## Li₂WO₄ [I-42d], start: r²SCAN
G0W0 from r2SCAN results
smallest vertical quasi-particle gap at the G₀W₀ level with an r²SCAN reference: 7.93 eV
lowest direct bandgap relative to the fundamental bandgap (one-shot GW from r2SCAN): 0.03 eV

## Ruddlesden-Popper Ba₂PbO₄, start: r²SCAN
G0W0 from r2SCAN results
smallest vertical quasi-particle gap at the G₀W₀ level with an r²SCAN reference: 3.34 eV
lowest direct bandgap relative to the fundamental bandgap (one-shot GW from r2SCAN): 0.63 eV

## H8Si7O3F6 [P1], start: r²SCAN
G0W0 from r2SCAN results
smallest vertical quasi-particle gap at the G₀W₀ level with an r²SCAN reference: 5.50 eV
lowest direct bandgap relative to the fundamental bandgap (one-shot GW from r2SCAN): 0.12 eV

## ZrGeTe₄ [Cmc2₁], start: r²SCAN
G0W0 from r2SCAN results
smallest vertical quasi-particle gap at the G₀W₀ level with an r²SCAN reference: 0.89 eV
lowest direct bandgap relative to the fundamental bandgap (one-shot GW from r2SCAN): 0.10 eV